First-principles data

Calculations on AlGaB₂As₄ in Pm with HSE06 yield a volume of the unit cell of 145.1 Å³ and a number of formula units Z of 1.
Calculations on CaMg6In2 in P4/mmm with r²SCAN yield a volume of the unit cell of 223.8 Å³, a number of atoms in the cell of 9 and a volume per atom of 24.87 Å³.